{"compound": "Ni12Zn3Ge", "space_group": "#229", "method": "r2SCAN", "magnetic moment per atom [Bohr magnetons per atom]": 0.29}
{"compound": "CuS2BrO8", "space_group": "#12", "method": "r²SCAN+rVV10", "magnetic moment per atom [Bohr magnetons per atom]": 0.00}